Ge37Ga6Te57 glass / r2SCAN+rVV10 (remark: a learned potential made the glass) / harmonic lattice specific heat CV at 100 K: 0.189 J/g·K / harmonic lattice specific heat CV at 150 K: 0.214 J/g·K / harmonic lattice specific heat CV at 200 K: 0.225 J/g·K / harmonic lattice specific heat CV at 250 K: 0.230 J/g·K / harmonic lattice specific heat CV at 300 K: 0.233 J/g·K / harmonic lattice specific heat CV at 400 K: 0.236 J/g·K